Computed values

r2SCAN meta-GGA predicts that Cs6PbF8 (R-3) has a formation energy from the elements of -2.77 eV/atom.
sX-LDA gives LaCuSeTe (R-3m) a computed VBM–CBM gap of 1.37 eV.